DFT results

| compound | symmetry | case | theory | E_surf [J/m^2] |
|---|---|---|---|---|
| GeTe2 | I-42d | (101) surface | DFT-r2SCAN | 0.24 |